Calculations on rhombohedral ordered Sr3.5Ca0.5Ta3VO12 [R32] (wavelength: 555, thickness: 200) with r2SCAN yield a smallest principal plasma frequency ħω_p of 2.05 eV, a ratio of the two largest principal plasma energies (smaller/larger) of 0.99, a width of the transparency window above the lowest plasmon of 0.22 eV, a R(555 nm) of 5 %, a localised surface plasmon Q factor (−ε1/ε2) for 555 nm light of 0.00 and a L* value of 33.